| Formula | Method | Remark | Result |
|---|---|---|---|
| P6$_{3}$/m Ca$_{5}$P$_{3}$O$_{12}$F(11-20)/Pmn2$_{1}$ Ag$_{3}$PSe$_{4}$(010) heterojunction | r2SCAN+rVV10 with HSE06 band edges | - | valence band step from Ag$_{3}$PSe$_{4}$ to Ca$_{5}$P$_{3}$O$_{12}$F -2.26 eV; conduction band step from Ag$_{3}$PSe$_{4}$ to Ca$_{5}$P$_{3}$O$_{12}$F 3.96 eV |
| R-3c NdAlO$_{3}$(0001)/R-3m B$_{6}$O(0001) heterojunction | r2SCAN+rVV10 with HSE06 band edges | 4f levels left out | valence band step from B$_{6}$O to NdAlO$_{3}$ -1.17 eV; conduction band step from B$_{6}$O to NdAlO$_{3}$ 1.70 eV |
| Cmc2$_{1}$ Bi$_{2}$SiO$_{5}$(110)/I-42d MgGeAs$_{2}$(110) heterojunction | r2SCAN+rVV10 with HSE06 band edges | - | valence band step from MgGeAs$_{2}$ to Bi$_{2}$SiO$_{5}$ -2.68 eV |
| P63mc BeO(11-20) on F-43m ZnTe(110) | r2SCAN+rVV10 with HSE06 band edges | - | valence band step from ZnTe to BeO -3.22 eV; conduction band step from ZnTe to BeO 4.34 eV |
| I-42m Cu$_{2}$HgGeS$_{4}$(110)/F-43m InSb(110) heterojunction | r2SCAN+rVV10 with HSE06 band edges | - | valence band step from InSb to Cu$_{2}$HgGeS$_{4}$ -0.64 eV; conduction band step from InSb to Cu$_{2}$HgGeS$_{4}$ 0.35 eV |
| F-43m GaP(110)/P-1 HfZrO$_{4}$(001) [baddeleyite (001)] heterojunction | r2SCAN+rVV10 with HSE06 band edges | - | valence band step from HfZrO$_{4}$ to GaP 2.41 eV; conduction band step from HfZrO$_{4}$ to GaP -0.75 eV |
| P63/mmc YCuO2(10-10) on Pnma GeS(100) | r2SCAN+rVV10 with HSE06 band edges | - | valence band step from GeS to YCuO$_{2}$ -1.09 eV; conduction band step from GeS to YCuO$_{2}$ 1.15 eV |
| P4/nmm BiOF(001) on P21/c La2Si2O7(011) | r2SCAN+rVV10 with HSE06 band edges | - | valence band step from La$_{2}$Si$_{2}$O$_{7}$ to BiOF -1.06 eV; conduction band step from La$_{2}$Si$_{2}$O$_{7}$ to BiOF -3.81 eV |